We ran HSE12s on Ba$_2$Br$_5$ (Ibam, orthorhombic) (-1.5% biaxial strain in the (001) plane) and found that its energy relative to the unstrained cell is 2.544 meV/atom and its mean in-plane stress, positive in tension is -0.857 GPa. When RbAlCrF$_6$ (Imma, orthorhombic) is calculated with r²SCAN+U, the electron effective mass is 5.20 m_e. When Li$_8$Pb$_3$ (R$\bar{3}$m, rhombohedral) is calculated with DFT-r2SCAN, the electron phonon coupling lambda is 0.31, the three lowest branches share of lambda is 25 %, the superconducting temperature is 0.00 K, the superconducting temperature anisotropic is 0.00 K, the Sommerfeld coefficient with phonon enhancement is 6.3 mJ/(K² mol of formula units) and the states of both spins at Fermi level is 0.18 per eV per atom. We ran HISS on NiPt$_5$Fe$_2$ (I4/mmm, tetragonal) and found that its calculated band gap is 0.00 eV. We ran DFT-r2SCAN on VNi6Pt (P-6m2) and found that its volume is 11.3 Å³/atom. When PmUSn$_3$ (Cmmm, orthorhombic) is calculated with DFT-r2SCAN (remark: 4f moments left out), the magnetic moment is 0.00 μB/atom. When SrS (Fm-3m) is measured, the formation enthalpy is -472.4 kJ/mol (298 K). When rock-salt SrS is calculated with HSE06+D3, the formation energy is -2.48 eV/atom. We ran DFT-r2SCAN on Cu2Ag3Sn (Cmmm) and found that its density is 9.648 g/cm³, its mean distance to the nearest neighbour is 2.750 Å, its lattice constant a is 4.169 Å, its lattice constant b is 11.17 Å, its lattice constant c is 4.210 Å and its mean distance from the Ag site to its 12 nearest neighbours is 2.856 Å. When Co3Cr(PO4)4 (Pm) is calculated with r²SCAN+U, the mean spins with what they induce (Cr) is 3 μB. When Mg14AlSb (P-6m2) is calculated with DFT-r2SCAN, the states at Fermi level with spin-orbit coupling is 0.34 per eV per atom. When CrF$_3$ (Pm$\bar{3}$m, cubic) is calculated with r²SCAN+U, the volume is 13.8 Å³/atom. We ran r²SCAN+rVV10 on KEuPS$_4$ (Pnma, orthorhombic) and found that its elastic constant (C44) is 6.8 GPa, its elastic constant (C55) is 1.7 GPa and its elastic constant (C66) is 14.5 GPa.